Computed values

compound	symmetry	method	reflectivity (450 nm) [%]	reflectivity (550 nm) [%]	reflectivity (633 nm) [%]	reflectivity (650 nm) [%]
tetragonal YRh₂B₂C	I4/mmm	r²SCAN	51	50	50	50